2H-Ge0.5Si0.5, temperature: 300
functional: Boltzmann equation in the hybrid HSE06
HSE06 lattice thermal conductivity κ_lat at room temperature, averaged over x, y and z: 112.9 W/m-K
κL along the lowest-κ direction at room temperature (HSE06, BTE): 101.52 W/m-K
ratio of κL along the most conductive direction to that along the least conductive at room temperature (Boltzmann transport, HSE06): 1.17
average phonon linewidth as a percentage of frequency at room temperature from a BTE calculation at the HSE06 level: 0.15 %
fractional contribution of the wave-like channel to κph at room temperature (BTE, HSE06 force constants): 0.03 %